Calculated properties

When AgLiS in Fddd, no. 70 is calculated with r2SCAN meta-GGA, the energy separation between the two highest valence bands is 0.35 eV.
We ran r2SCAN+rVV10 on ZnYFrPo3 in Cmcm, no. 63 and found that its magnitude of the Zn quadrupole coupling constant is 6.70 MHz and its highest zero-field quadrupole resonance frequency of the Zn nuclei is 1.88 MHz.
When SnInCsCl6 in P312, no. 149 is calculated with HSE06 hybrid DFT, the calculated Eg is 3.79 eV.
When NiCa in Cmcm, no. 63 is calculated with r2SCAN meta-GGA, the electronic DOS at the Fermi energy is 0.50 per eV per atom.